DFT results

PrFe(CN)6·4H2O [Cmcm] was studied in r2SCAN+rVV10, where its n(Pr 5d) per atom summed over filled states equals 1.2, its normalized first moment of the occupied Pr 5d projected density of states about the VBM equals -4.03 eV, its n(Fe 3d) per atom summed over filled states equals 6.6, its normalized first moment of the occupied Fe 3d projected density of states about the VBM equals -2.27 eV, its n(C 2p) per atom summed over filled states equals 2.5 and its normalized first moment of the occupied C 2p projected density of states about the VBM equals -3.43 eV.

Within r2SCAN+rVV10, C5H4N2O5Sr [P21/c] is found to have a n(C 2p) per atom summed over filled states of 2.4, a normalized first moment of the occupied C 2p projected density of states about the VBM of -5.05 eV, a n(O 2p) per atom summed over filled states of 4.8, a normalized first moment of the occupied O 2p projected density of states about the VBM of -2.91 eV, a n(N 2p) per atom summed over filled states of 3.3 and a normalized first moment of the occupied N 2p projected density of states about the VBM of -4.60 eV.

BaMgIn2Ga [I-4m2] was studied in r2SCAN meta-GGA, where its n(Ga 4s) per atom summed over filled states equals 1.2, its centroid of the occupied Ga 4s PDOS (EF = 0) equals -6.19 eV, its n(Ga 4p) per atom summed over filled states equals 2.4 and its centroid of the occupied Ga 4p PDOS (EF = 0) equals -2.70 eV.

V6Mn5Co [Immm] was studied in r2SCAN meta-GGA, where its n(V 3d) per atom summed over filled states equals 3.9, its centroid of the occupied V 3d PDOS (EF = 0) equals -2.08 eV, its n(Mn 3d) per atom summed over filled states equals 5.8, its centroid of the occupied Mn 3d PDOS (EF = 0) equals -2.52 eV, its n(Co 3d) per atom summed over filled states equals 7.8 and its centroid of the occupied Co 3d PDOS (EF = 0) equals -2.36 eV.